First-principles data

Task: estimate the HSE06 result for Sc4GeCl6 [Pbam].
Answer: calculated band gap 0.0 eV

Q: What does LDA give for the Ti-Ta-Mo compound Ti2TaMo5 [P4_2/mmc]?
A: The calculated band gap is 0.0 eV.

Task: estimate the HISS+SOC result for the lanthanum yttrium silicide LaYSi2 [Amm2].
Answer: calculated band gap 0.0 eV

Q: What does HSE06 give for the Nb-Sn-Pb compound Nb10SnPb [C2/m] (-2.25% [100] uniaxial strain)?
A: The calculated band gap is 0.0 eV.

Q: What does HSE06 give for the yttrium niobium selenide YNbSe4 [C2/c] (biaxially strained by +2% in the (010) plane)?
A: The calculated band gap is 0.5 eV.

Q: What does HSE06 give for Ba8Rh3RuO16 [I4/mmm]?
A: The calculated band gap is 0.0 eV.

Task: estimate the HSE06 result for KFeS2 (potassium dithioferrate) [C2/c].
Answer: calculated band gap 2.5 eV
Experiment gives KFeS2 (C2/c) a band gap of 0.35 eV.

Task: estimate the r2SCAN result for the V-Mn-Ru compound V2MnRu [Fm-3m].
Answer: calculated band gap 0.0 eV

Task: estimate the HSE06 result for Na4ScSbO6 [C2].
Answer: calculated band gap 4.8 eV

Task: estimate the HSE06 result for C13H14BrNO3S [P-1].
Answer: calculated band gap 5.0 eV

Q: What does LDA give for a (11-20)-oriented surface of ordered AlP0.75As0.25 [P3m1] (9.7 Å thin film)?
A: The calculated band gap is 1.7 eV.

Task: estimate the WC result for K3Ta2BiO9 [P-3m1] (+0.75% biaxial strain in the (0001) plane).
Answer: calculated band gap 1.5 eV

Task: estimate the r2SCAN0 result for IrS2 (iridium disulfide) [Pnma] (structure from r2SCAN relaxation).
Answer: calculated band gap 1.9 eV
Experiment gives it an optical gap of 0.9 eV (300 K, direct).

Q: What does DSH give for the gallium aluminum antimonide GaAl2Sb3 [Imm2]?
A: The calculated band gap is 1.4 eV.

Task: estimate the HSE06 result for the lithium thallium iridium oxide Li6TlIrO6 [R-3m].
Answer: calculated band gap 1.5 eV

Task: estimate the HSE06 result for GaNbF6 [R-3].
Answer: calculated band gap 4.3 eV

Task: estimate the HSE06 result for the silver vanadium selenide AgVSe2 [Pbcm].
Answer: calculated band gap 1.3 eV

Task: estimate the r2SCAN result for ordered Zn4Al0.5Ga0.5 [C2/m].
Answer: calculated band gap 0.0 eV

Q: What does HSE06 give for La2Ag4Al3Si [P-4m2]?
A: The calculated band gap is 0.0 eV.

Q: What does HSE06 give for VBr2 (vanadium(II) bromide) [R-3m]?
A: The calculated band gap is 4.0 eV.

Q: What does SOGGA give for Sc2V2O7 [C2/m] (no spin)?
A: The calculated band gap is 0.0 eV.

Q: What does HSE06 give for the Ag-Au-Sn compound AgAuSn8 [C222] (biaxially strained by +1% in the (100) plane)?
A: The calculated band gap is 0.0 eV.

Q: What does r2SCAN+U give for the scandium indium chromium fluoride ScInCrF6 [C2]?
A: The calculated band gap is 2.5 eV.

Q: What does HSE06+D3 give for SnSe (tin selenide) [Pnma]?
A: The calculated band gap is 0.8 eV.
Experiment gives it a band gap of 0.86 eV (Pnma, 300 K, indirect).